Computed values

With r2SCAN+rVV10, we obtain for Bi₃La₆SbTe₂ (No. 12) a unit cell volume (Z = 2) of 845.5 Å³.
With r²SCAN, we obtain for InAu₂Na (No. 225) a unit cell volume of 311.0 Å³ and a number of atoms in the cell of 16.